Calculated properties

* Ba3Lu4O9 (R3): r²SCAN rms vibrational amplitude of barium along a single axis at T = 298 K 0.123 angstrom, rms vibrational amplitude of lutetium along a single axis at T = 298 K 0.066 angstrom, rms vibrational amplitude of oxygen along a single axis at T = 298 K 0.100 angstrom
* ZnCd2MgO4 (#74): r²SCAN rms vibrational amplitude of magnesium along a single axis at T = 298 K 0.076 angstrom, rms vibrational amplitude of cadmium along a single axis at T = 298 K 0.072 angstrom, rms vibrational amplitude of zinc along a single axis at T = 298 K 0.080 angstrom, rms vibrational amplitude of oxygen along a single axis at T = 298 K 0.081 angstrom
* NbHfCrO6 (#102): r2SCAN+U rms vibrational amplitude of chromium along a single axis at T = 298 K 0.056 angstrom, rms vibrational amplitude of hafnium along a single axis at T = 298 K 0.066 angstrom, rms vibrational amplitude of niobium along a single axis at T = 298 K 0.062 angstrom, rms vibrational amplitude of oxygen along a single axis at T = 298 K 0.073 angstrom
* ScAgSe2 (#164): r²SCAN rms vibrational amplitude of silver along a single axis at T = 298 K 0.170 angstrom, rms vibrational amplitude of scandium along a single axis at T = 298 K 0.100 angstrom, rms vibrational amplitude of selenium along a single axis at T = 298 K 0.096 angstrom